{"compound": "Cs2F6RbY", "space_group": "No. 225", "method": "DFT (r2SCAN)", "nearest neighbours (Y–F) [Å]": 2.16, "nearest neighbours (Rb–F) [Å]": 2.66, "nearest neighbours (Cs–F) [Å]": 3.42}
{"compound": "NiPd", "space_group": "No. 166", "method": "DFT (r2SCAN)", "nearest neighbours (Ni–Pd) [Å]": 2.62}
{"compound": "Ga4Ni3RhY2", "space_group": "No. 115", "method": "DFT (r2SCAN)", "nearest neighbours (Ni–Ga) [Å]": 2.33, "nearest neighbours (Rh–Ga) [Å]": 2.43, "nearest neighbours (Y–Ni) [Å]": 3.10}
{"compound": "NaTlCaBr6", "space_group": "P-31c", "method": "r²SCAN+rVV10", "nearest neighbours (Tl–Br) [Å]": 2.77, "nearest neighbours (Ca–Br) [Å]": 2.88, "nearest neighbours (Na–Br) [Å]": 2.96}